Simulation summary

Crystal	Symmetry	Theory	Result
Na2YInSe4	P2/m	r2SCAN	volume of the unit cell 198.9 Å³; number of formula units Z 1
AgPd2S3	P-3m1, #164	r2SCAN	volume of the unit cell 221.0 Å³; number of atoms in the cell 12; volume per atom 18.42 Å³
Cu3Ni	Fm-3m	r2SCAN	volume of the unit cell 179.1 Å³; number of atoms in the cell 16; volume per atom 11.19 Å³
Pb3GeO4	Cm, #8	LDA	volume of the unit cell (16 atoms) 267.0 Å³
Cs2RbAl2AsSe3	Pnma	r2SCAN+rVV10	volume of the unit cell 1181 Å³; number of atoms in the cell 36; volume per atom 32.81 Å³
MgTiAuAg	F-43m, #216	EAM (force field)	volume of the unit cell 294.0 Å³; number of formula units Z 4; volume per atom 18.38 Å³
La2Cu3Si	P63/mmc, #194	PBEsol	volume of the unit cell (Z = 2) 212.4 Å³; volume per atom 17.70 Å³
Ag2In2Si	Cm, #8	PET-OMAD-S (machine-learned potential)	volume of the unit cell (Z = 2) 196.6 Å³